Computed values

| compound | symmetry | method | result |
|---|---|---|---|
| Li2YPaSe4 | P2/m | r²SCAN | energy above hull (E_hull) 38 meV/atom; E_coh per atom 4.68 eV per atom; D(EF) 0.21 per eV per atom; Sommerfeld parameter γ from the bare DOS at EF 4.00 mJ/(mol K²); density ρ 5.75 g/cm3; ΔEf with SOC -1.705 eV per atom |
| SrPdPtGa2 | P4/nmm, no. 129 | r²SCAN | energy above hull (E_hull) 62 meV/atom; E_coh per atom 4.26 eV per atom; D(EF) 0.55 per eV per atom; Sommerfeld parameter γ from the bare DOS at EF 6.45 mJ/(mol K²); density ρ 8.84 g/cm3; ΔEf with SOC -0.796 eV per atom |
| Cu2As | P4/nmm, no. 129 | r²SCAN | energy above hull (E_hull) 16 meV/atom; E_coh per atom 3.54 eV per atom; D(EF) 0.32 per eV per atom; Sommerfeld parameter γ from the bare DOS at EF 2.28 mJ/(mol K²); density ρ 8.00 g/cm3 |
| Sc5Zr5As6 | Amm2, no. 38 | r²SCAN | energy above hull (E_hull) 34 meV/atom; E_coh per atom 5.30 eV per atom; D(EF) 0.45 per eV per atom; Sommerfeld parameter γ from the bare DOS at EF 17.1 mJ/(mol K²); density ρ 6.01 g/cm3 |